DFT results

| crystal | space group | theory | Fröhlich coupling constant α for electrons | electron-polaron binding energy Eb [meV] | m*_pol (electron) [mₑ] | hole Fröhlich coupling constant | average longitudinal optical (LO) phonon energy [meV] |
|---|---|---|---|---|---|---|---|
| Na₅Pr₄Si₄O₁₆F | I4̄ | r²SCAN | 3.15 | 167 | 1.0 | 15.4 | 51 |